compound & symmetry & system & method & remark & result \\
\hline
orthorhombic CaBi$_2$Ta$_2$O$_9$ & - & Ti$_\text{Ta}$ & r2SCAN with HSE06 band edges & further charges may be stable & number of unpaired spins in charge state +1 0.00; number of unpaired spins in charge state -1 0.00; number of unpaired spins in charge state -2 1 \\
Cu$_3$Ga$_3$Te$_4$Se$_2$ & No. 5 & V$_\text{Se}$, Wyckoff site 2a, x = 0, y = 0.25, z = 0 & r2SCAN+rVV10 with HSE06 band edges & further charges may be stable & number of unpaired spins in charge state 0 0.00; number of unpaired spins in charge state -1 1; number of unpaired spins in charge state -2 0.00 \\
Sr$_2$GeO$_4$ & No. 33 & O$_\text{i}$ & r2SCAN with HSE06 band edges & further charges may be stable & number of unpaired spins in charge state +2 0.00; number of unpaired spins in charge state +1 1; number of unpaired spins in charge state 0 0.00; number of unpaired spins in charge state -2 0.00 \\
Ca3Al2O6 & I4/mmm & interstitial Ca & r2SCAN with HSE06 band edges & further charges may be stable & number of unpaired spins in charge state +2 0.00; number of unpaired spins in charge state +1 1; number of unpaired spins in charge state 0 0.00 \\
Sr$_3$Ga$_3$SbSi$_2$O$_{14}$ & No. 150 & Mn$_\text{Ga}$ & r2SCAN with HSE06 band edges & further charges may be stable & number of unpaired spins in charge state +2 2; number of unpaired spins in charge state +1 3; number of unpaired spins in charge state 0 4; number of unpaired spins in charge state -1 5; number of unpaired spins in charge state -3 5 \\
RbNa2TmF6 (rubidium sodium thulium fluoride) & R3, #146 & F vacancy, site multiplicity 9, Wyckoff letter b, coordinates 0.01, 0.34, 0.13 & r2SCAN with HSE06 band edges & - & number of unpaired spins in charge state +1 0.00; number of unpaired spins in charge state 0 1; number of unpaired spins in charge state -1 0.00 \\
Hf$_2$(CN$_2$)N$_2$ & No. 164 & V$_\text{N}$, Wyckoff position 2d (1/3, 2/3, 0.61) & r2SCAN with HSE06 band edges & further charges may be stable & number of unpaired spins in charge state +3 0.00; number of unpaired spins in charge state +2 1; number of unpaired spins in charge state +1 0.00; number of unpaired spins in charge state 0 1; number of unpaired spins in charge state -1 0.00 \\
BaTeO3 & P21/m & Sb on Te's site & r2SCAN with HSE06 band edges & further charges may be stable & number of unpaired spins in charge state +3 0.00; number of unpaired spins in charge state +1 0.00; number of unpaired spins in charge state 0 1; number of unpaired spins in charge state -1 0.00 \\
ScO2 & C2/m & N on O's site, site 4i at 0.4 0 0.55 & r2SCAN with HSE06 band edges & further charges may be stable & number of unpaired spins in charge state +3 0.00; number of unpaired spins in charge state +1 2; number of unpaired spins in charge state 0 1; number of unpaired spins in charge state -1 0.00 \\
tetragonal SiS$_2$ & No. 122 & P$_\text{Si}$ & r2SCAN with HSE06 band edges & - & number of unpaired spins in charge state +1 0.00; number of unpaired spins in charge state 0 1; number of unpaired spins in charge state -1 0.00 \\
K$_3$Na$_2$SnP$_3$ & No. 64 & Ni$_\text{Sn}$ & r2SCAN+rVV10 with HSE06 band edges & - & number of unpaired spins in charge state +1 1; number of unpaired spins in charge state -1 3 \\
PdTiO$_4$ & No. 109 & V$_\text{Ti}$ & r2SCAN with HSE06 band edges & - & number of unpaired spins in charge state +1 3; number of unpaired spins in charge state 0 2; number of unpaired spins in charge state -1 1; number of unpaired spins in charge state -2 0.00; number of unpaired spins in charge state -3 1; number of unpaired spins in charge state -4 0.00 \\